First-principles data

We ran r²SCAN+rVV10 on BaAgTeF [R-3m] and found that its volume of the unit cell (hexagonal axes, Z = 6) is 637.7 Å³.

We ran HISS on AlAsSSe3 [No. 1] and found that its unit cell volume (Z = 1) is 161.6 Å³.